Calculations on InCrCl6 (space group C2) with r²SCAN+U+rVV10 yield a paramagnetic Curie temperature θ_p of -8.8 K.

With r²SCAN+U, we obtain for zincochromite (zinc chromite) a paramagnetic Curie temperature θ_p of -141 K. As measured, it has a Curie-Weiss temperature of -392 K (spinel).

With r2SCAN, we obtain for MgNiRh14 (space group P4/mmm) a paramagnetic Curie temperature θ_p of 129 K.

Calculations on CaNi2RuO6 (space group R3) with r2SCAN yield a paramagnetic Curie temperature θ_p of -257 K.

With r²SCAN+U, we obtain for BaV8O16 (space group P-1) a paramagnetic Curie temperature θ_p of 159 K.

With r2SCAN, we obtain for La2YCo2 (space group C2/c) a paramagnetic Curie temperature θ_p of 189 K.